{"formula": "WTeS on PtSeTe", "xc": "r2SCAN+rVV10 with HSE06 band edges", "CBO (WTeS − PtSeTe) [eV]": -0.558}
{"formula": "ZrNBr/PtTeS vdW heterojunction", "xc": "r2SCAN+rVV10 with HSE06 band edges", "CBO (ZrNBr − PtTeS) [eV]": 0.833}
{"formula": "WSi2N4/HfNCl vdW heterojunction", "xc": "r2SCAN+rVV10 with HSE06 band edges", "CBO (WSi2N4 − HfNCl) [eV]": 1.191}
{"formula": "CaFI/phosphorene vdW heterojunction", "xc": "r2SCAN+rVV10 with HSE06 band edges", "CBO (CaFI − phosphorene) [eV]": 2.03}
{"formula": "MoTe2 on MoSi2N4", "xc": "r2SCAN+rVV10 with HSE06 band edges", "CBO (MoTe2 − MoSi2N4) [eV]": -0.0724}
{"formula": "PtTeSe on PtSTe", "xc": "r2SCAN+rVV10 with HSE06 band edges", "CBO (PtTeSe − PtSTe) [eV]": -0.523}
{"formula": "MgI2/GeS vdW heterojunction", "xc": "r2SCAN+rVV10 with HSE06 band edges", "CBO (MgI2 − GeS) [eV]": 0.558}
{"formula": "YOBr/MgAl2S4 vdW heterojunction", "xc": "r2SCAN+rVV10 with HSE06 band edges", "CBO (YOBr − MgAl2S4) [eV]": 0.805}
{"formula": "SnS2/SnS vdW heterojunction", "xc": "r2SCAN+rVV10 with HSE06 band edges", "remark": "unreliable, as it has next to no gap", "CBO (SnS2 − SnS) [eV]": -1.70}
{"formula": "MoS2 on PtTe2", "xc": "r2SCAN+rVV10 with HSE06 band edges", "CBO (MoS2 − PtTe2) [eV]": -0.178}
{"formula": "WSi2N4/In2Se3-tet vdW heterojunction", "xc": "r2SCAN+rVV10 with HSE06 band edges", "CBO (WSi2N4 − In2Se3-tet) [eV]": 1.02}
{"formula": "arsenene on HfNI", "xc": "r2SCAN+rVV10 with HSE06 band edges", "CBO (arsenene − HfNI) [eV]": 0.362}
{"formula": "PbI2/SnS2 vdW heterojunction", "xc": "r2SCAN+rVV10 with HSE06 band edges", "CBO (PbI2 − SnS2) [eV]": 0.666}
{"formula": "MoSSe/MoS2 vdW heterojunction", "xc": "r2SCAN+rVV10 with HSE06 band edges", "CBO (MoSSe − MoS2) [eV]": 0.481}